r²SCAN gives FeNiPd6 (space group P4/mmm, No. 123) a μ_Fe of 3.56 μ_B and a μ_Ni of 1.16 μ_B. r²SCAN+rVV10 predicts that Cs3CuCl5 (space group Ibam, No. 72) has a μ_Cu of 0.60 μ_B. r²SCAN+U predicts that ZnCrF5 (space group P2_1/c, No. 14) has a μ_Cr of 2.38 μ_B. r²SCAN predicts that Ni4Rh2Zn (space group C2/m) has a μ_Rh of 0.72 μ_B and a μ_Zn of -0.03 μ_B. r²SCAN gives KYb2F7 (space group Cmmm, No. 65) a μ_Yb of 0.97 μ_B. r²SCAN+U gives Na2AgCeBr6 (space group C2, No. 5) a μ_Ce of 1.01 μ_B. r²SCAN gives AmReH9 (space group P63/mmc) a μ_Am of 6.25 μ_B and a μ_Re of 0.05 μ_B. r²SCAN gives EuHf(PO4)2 (space group C2/m, No. 12) a μ_Eu of 6.82 μ_B. r²SCAN+U gives Zn2CrWO6 (space group P2_1/c, No. 14) a μ_Cr of 2.49 μ_B and a μ_W of 0.47 μ_B. r²SCAN predicts that Nb3Ni3C (space group Fd-3m, No. 227) has a μ_Nb of 0.08 μ_B. r²SCAN+rVV10 gives CaEuSe2 (space group R-3m) a μ_Eu of 6.83 μ_B and a μ_Se of -0.04 μ_B. r²SCAN predicts that EuPu2H8 (space group Immm, No. 71) has a μ_Eu of 6.51 μ_B and a μ_Pu of 4.31 μ_B. r²SCAN+rVV10 predicts that Pb2UCl8 (space group C2/m, No. 12) has a μ_U of 1.86 μ_B. r²SCAN+U predicts that CsFeO4 (space group Pnma, No. 62) has a μ_Fe of 0.78 μ_B. r²SCAN+rVV10 gives Ce4As3 (space group I-43d, No. 220) a μ_Ce of 1.24 μ_B and a μ_As of -0.04 μ_B. r²SCAN gives V6CrAl (space group Pm-3, No. 200) a μ_V of -0.22 μ_B and a μ_Cr of 1.87 μ_B.